First-principles data

Q: What does rigid-ion Morse (force field) give for Ba2O6TiZr (#38) (remark: doubtful)?
A: The unit cell volume is 277.1 Å³ and the number of atoms in the cell is 20.

Q: What does TM give for BSiAsN4 (R3)?
A: The volume of the unit cell (hexagonal axes) is 273.0 Å³ and the number of atoms in the cell is 21.

Task: estimate the MACE-MPA-0 (machine-learned potential) result for CaCuC2 (Amm2).
Answer: conventional cell volume (8 atoms) 107.0 Å³

Q: What does r²SCAN give for CoNiSi4 (#123)?
A: The unit-cell volume is 75.84 Å³, the number of atoms in the cell is 6 and the volume per atom is 12.64 Å³.

Task: estimate the r²SCAN0 result for B16LuO48Sr7Zr8 (#1).
Answer: unit cell volume (80 atoms) 954.4 Å³

Q: What does HSE06 give for Mg3SnPb2As3Sb3 (Cm)?
A: The volume of the conventional unit cell (24 atoms) is 762.0 Å³.

Task: estimate the r²SCAN result for ordered Cd0.5Zn0.5Se (#156).
Answer: unit cell volume 102.4 Å³, number of atoms in the cell 4 and volume per atom 25.59 Å³

Q: What does HSE06 give for Fr2HfH6 (P-3m1)?
A: The conventional cell volume (9 atoms) is 191.6 Å³.

Task: estimate the r²SCAN-L result for GeNbRu2 (#139).
Answer: volume of the conventional unit cell (8 atoms) 119.0 Å³

Task: estimate the r²SCAN+rVV10 result for C15H15N5O2 (#2).
Answer: cell volume V 688.9 Å³ and number of formula units Z 2

Q: What does r²SCAN+U give for NiP2O6 (C2/c)?
A: The volume of the conventional unit cell (72 atoms) is 832.3 Å³ and the volume per atom is 11.56 Å³.

Task: estimate the PET-OMat-S (machine-learned potential) result for cubic Cl6K2Te (#225).
Answer: unit-cell volume 1119 Å³ and number of atoms in the cell 36

Task: estimate the SevenNet-0 (machine-learned potential) result for AsRb2Tl (#38).
Answer: conventional cell volume (Z = 2) 332.8 Å³

Task: estimate the PBEsol result for GaAl3AsSb3 (P3m1).
Answer: volume of the conventional unit cell 221.4 Å³ and number of formula units Z 1

Task: estimate the CHGNet 0.3.0 (machine-learned potential) result for Fe3NiO6 (#146).
Answer: cell volume V (hexagonal axes, Z = 3) 311.5 Å³ and volume per atom 10.38 Å³

Q: What does r²SCAN give for LiPrSb (#129)?
A: The unit cell volume is 152.6 Å³ and the number of formula units Z is 2.